Calculated properties

Q: What does vdW-DF-cx give for As₂Cr [Pnnm] (90-degree spiral spin configuration)?
A: The net magnetization is 0.00 μ_B/atom.

Q: What does DFT (r2SCAN) give for CaPtY₂ [Cmcm]?
A: The saturation magnetisation μ_0M_s is 0.11 T and the electron spin polarisation at εF is -1 %.

Task: estimate the DFT (r2SCAN) result for AgF₆InNa₂ [R3].
Answer: elastic tensor component C15 -2.4 GPa

Q: What does PET-MAD, on structures that it relaxed and DFT didn't give for the (112) surface of MoFe2B4 [Immm] (remark: on (112), next to B and Fe)?
A: The dissociative adsorption barrier of gas-phase N₂ (MLIP, on MLIP-relaxed structures) is 1.52 eV, the ΔE‡(N₂* dissociation, MLIP//MLIP) is 2.29 eV and the MLIP transition-state energy for N₂ dissociation on MLIP-relaxed structures is 1.524 eV.

Task: estimate the DFT (PBEsol) result for BaLaAuTe3 [Cmcm] (remark: without LO-TO splitting).
Answer: ω_max(Γ) 144 cm⁻¹

Q: What does PET-OMat-S (machine-learned potential) give for MgYZn2Al [I-4m2]?
A: The lowest q = 0 optical phonon frequency ν_opt (minus sign if imaginary) is 94.99 cm⁻¹.

Q: What does DFT (r2SCAN) give for CuMn₂Rh [Pmm2]?
A: The Vzz(Rh) is -4.19 ×10²¹ V/m², the Rh quadrupolar asymmetry parameter ηQ is 0.05, the Vzz(Cu) is 1.17 ×10²¹ V/m², the Cu quadrupolar asymmetry parameter ηQ is 0.62, the unsigned quadrupole coupling constant (QCC) of Cu is 6.21 MHz and the highest Cu NQR frequency is 3.30 MHz.

Q: What does r2SCAN+rVV10 with HSE06 band edges give for BaSrTi₂O₆ (100) [perovskite (110)] contacted by InTe (110) (remark: this method failed a lab check: a barrier's change between two metals on one substrate)?
A: The Schottky barrier height for electrons is 0.20 eV and the Schottky barrier height for holes is 3.11 eV.